Calculated properties

compound & space group & method & work of adhesion to MgO(001) by r2SCAN [J/m²] \\
\hline
Ag4Cu5 & I4/mmm & r²SCAN & 0.59 \\